Simulation summary

P3121 AlPO4(0001) on Fd-3m C(111) by r²SCAN+rVV10 with HSE06 band edges → valence band offset ΔEv (positive if lower in C) -1.81 eV, conduction band offset ΔEc (positive if lower in C) 0.723 eV
C2H10CdCl4N2 (P2_1/c) by r²SCAN+rVV10 → highest lattice vibrational frequency 3233 cm⁻¹, highest long-wavelength LO phonon frequency ωLO 3233 cm⁻¹, mean phonon frequency 1112 cm⁻¹, equivalent Debye temperature for the first phonon frequency moment 2133 K, maximum phonon gap width Δω_max 1386 cm⁻¹, phonon zero-point energy EZP 206.8 meV per atom
InBa3S4Cl (I4/mcm), at the r2SCAN+rVV10 geometry by r²SCAN0 → computed direct gap Eg^dir 4.99 eV
Cu6PtPdBa2 (R-3m) by r²SCAN → density of states at the Fermi level with spin-orbit coupling 0.08 per eV per atom